Sr6Ni2ReO12 (P1) | r2SCAN+U | volume of the unit cell: 301.6 Å³ | number of atoms in the cell: 21 | volume per atom: 14.36 Å³
LiMoO11P2W (Cm) | r2SCAN+U | volume of the unit cell: 395.2 Å³ | number of atoms in the cell: 32
ZrPt3S3Se5 (Pm) | PET-OMAD-S+D3(BJ) (machine-learned potential) (remark: doubtful: it relaxed to a cell whose proportions differ from the given one's by over 8%) | volume of the unit cell: 228.0 Å³ | number of atoms in the cell: 12
Ag3Li4NaS4 (P-43m) | DFT-PBE | volume of the unit cell: 222.3 Å³ | number of formula units Z: 1
SiSn (Pmna) | r2SCAN+rVV10 | volume of the unit cell: 210.5 Å³ | number of atoms in the cell: 8
LiCoF4 (P21212) | r2SCAN+U | volume of the unit cell: 125.0 Å³ | number of atoms in the cell: 12
half-Heusler yttrium platinum bismuth | PET-OMAD-S (machine-learned potential) | volume of the unit cell: 293.6 Å³ | number of atoms in the cell: 12
K3AuO (Pm-3m) | SevenNet-0 (machine-learned potential) | volume of the unit cell: 151.1 Å³ | number of atoms in the cell: 5 | volume per atom: 30.22 Å³
MgZn3TeS2Se (Amm2) | r2SCAN+rVV10 | volume of the unit cell (16 atoms): 368.7 Å³
NRe2W (P-6m2) | DFT-r2SCAN | volume of the unit cell: 50.28 Å³ | number of atoms in the cell: 4
Ca3O6Sc2 (I4/mmm) | DFT-PBEsol | volume of the unit cell (22 atoms): 296.8 Å³
BaRhCu2 (R-3m) | DFT-HSE06 | volume of the unit cell (hexagonal axes): 262.0 Å³ | number of atoms in the cell: 12 | volume per atom: 21.84 Å³
CuFeO5P (Pnma) | r2SCAN+U | volume of the unit cell (Z = 4): 347.2 Å³
wurtz-stannite AgCd2GaSe4 (Pmn21) | HSE06+D3 | volume of the unit cell: 413.9 Å³ | number of formula units Z: 2
Y2TeS (R3m) | MACE-MPA-0 (machine-learned potential) | volume of the unit cell (hexagonal axes): 303.4 Å³ | number of formula units Z: 3 | volume per atom: 25.28 Å³
Co3WN5 (I4/mmm) | DFT-r2SCAN | volume of the unit cell (Z = 4): 391.7 Å³ | volume per atom: 10.88 Å³